Computed values

crystal; space group; functional; result
SnPdRhLaAs; P4/nmm; r²SCAN; "shear elastic modulus 32.9 GPa; Young's modulus E 90.2 GPa; lateral contraction ratio ν 0.37; ρ 8.63 g/cm^3; bulk modulus of elasticity 115 GPa"
AlAu4Mg3; I4/mmm; r²SCAN; "ρ 10.79 g/cm^3; nearest-neighbor distance averaged over all atoms 2.788 Å; lattice constant a 4.584 Å; c-axis length 13.00 Å; mean distance d_avg of the 14 nearest atoms from the Au site 2.996 Å"
C12H17NO7; C2; HSE; "theoretical minimum direct band gap 6.57 eV; theoretical band gap including spin-orbit coupling 6.54 eV"
GaRbS2; C2/c; r²SCAN+rVV10; "centroid of the Rb-projected phonon DOS 75 cm-1; centroid of the Ga-projected phonon DOS 186 cm-1; centroid of the S-projected phonon DOS 239 cm-1"
Al2Ru3Ta; P4/mmm; r²SCAN; "R at λ = 450 nm 49 %; R at λ = 550 nm 49 %; R at λ = 633 nm 47 %; R at λ = 650 nm 47 %"
Ru2YCP; Cmcm; r²SCAN; mean atomic volume 14.6 Å³ per atom
Cr5S4; I4/m; r²SCAN; electronic density of states at the Fermi level N(E_F) 0.57 per eV per atom
Ni5Cu5Co2; C2/m; GGA-PBEsol; total magnetic moment per atom 0.45 Bohr magnetons per atom